DFT results

Q: What does r2SCAN with hybrid band edges give for amorphous Mg0.7Al0.3O0.84N0.21 on 4H-SiC (remark: a learned potential made the glass)?
A: The hole injection barrier is 1.78 eV.

Q: What does r2SCAN with HSE06 band edges give for Pt₃Sr on top of HfO₂ (remark: a learned potential made the glass; doubtful)?
A: The Schottky barrier to the valence band is 3.996 eV.